DFT results

At the r2SCAN meta-GGA level, Ag2BiHg2Al4SbTe6 (No. 25) shows a unit cell volume (16 atoms) of 509.4 Å³ and a volume per atom of 31.84 Å³.
According to SG4, AlSbAs2 (No. 8) has a unit cell volume of 173.0 Å³ and a number of formula units Z of 2.
At the r²SCAN+rVV10 level, CdMoBr6 (No. 149) shows a unit cell volume of 234.2 Å³ and a number of atoms in the cell of 8.
According to r²SCAN+rVV10, Mn2GeSe5 (P21/m) has a unit cell volume of 350.2 Å³ and a number of atoms in the cell of 16.
At the r2SCAN meta-GGA level, Sc3TiRu4 (No. 123) shows a unit cell volume of 126.2 Å³ and a number of formula units Z of 1.
At the r2SCAN meta-GGA level, MgBe2H6 (C2/c) shows a unit cell volume (Z = 4) of 311.8 Å³.
According to PET-OMAD-S (machine-learned potential), SnSi4C5 (I-4m2) has a unit cell volume of 226.6 Å³ and a number of atoms in the cell of 20.
According to r²SCAN+D4, LiLa2AuO2Te2 (P-4m2) has a unit cell volume (Z = 1) of 172.0 Å³.
At the PET-OMat-S (machine-learned potential) level, Hf3ZrCN3 (No. 156) shows a unit cell volume of 96.54 Å³ and a number of atoms in the cell of 8.
At the DFT (PBEsol) level, Co2Ni3Si10 (Immm) shows a unit cell volume (30 atoms) of 380.7 Å³.
At the r2SCAN meta-GGA level, Na3AgO2 (Ibam) shows a unit cell volume (24 atoms) of 346.6 Å³.
According to r²SCAN+rVV10, Y2Si2O7 (No. 11) has a unit cell volume of 279.8 Å³, a number of atoms in the cell of 22 and a volume per atom of 12.72 Å³.
According to SevenNet-l3i5 (machine-learned potential), ordered In0.2Ga0.8Bi (No. 119) has a unit cell volume of 695.0 Å³ and a number of atoms in the cell of 20.
At the PBE+U level, SnZn3Fe8O16 (No. 115) shows a unit cell volume of 318.1 Å³ and a number of formula units Z of 1.
According to PET-OMAD-S+D3(BJ) (machine-learned potential), CdHg2S3 (No. 156) has a unit cell volume of 146.3 Å³ and a number of atoms in the cell of 6.
At the MACE-MPA-0 (machine-learned potential) level, Tl3VS4 (No. 217) shows a unit cell volume of 437.6 Å³, a number of atoms in the cell of 16 and a volume per atom of 27.35 Å³.
At the r2SCAN meta-GGA level, beta-WB shows a unit cell volume (8 atoms) of 82.76 Å³.
According to r²SCAN+U, La3Fe4O12 (Pmm2) has a unit cell volume of 228.2 Å³ and a number of formula units Z of 1.
According to r2SCAN meta-GGA, Ca4Zn3Sn (No. 166) has a unit cell volume (hexagonal axes, Z = 3) of 610.1 Å³.
According to DFT (PBEsol), CoPt2Al2 (No. 44) has a unit cell volume (Z = 2) of 136.1 Å³.
According to SOGGA11, Cs2NaTiCl6 (No. 225) has a unit cell volume (Z = 4) of 1455 Å³ and a volume per atom of 36.37 Å³.
At the r2SCAN meta-GGA level, Ba3Ti2O7 (No. 42) shows a unit cell volume of 691.2 Å³, a number of atoms in the cell of 48 and a volume per atom of 14.40 Å³.
At the LAK level, Hf3Ag (No. 123) shows a unit cell volume (4 atoms) of 87.87 Å³ and a volume per atom of 21.97 Å³.
At the r²SCAN+rVV10 level, Ba2HgAs2 (No. 64) shows a unit cell volume of 733.2 Å³, a number of formula units Z of 4 and a volume per atom of 36.66 Å³.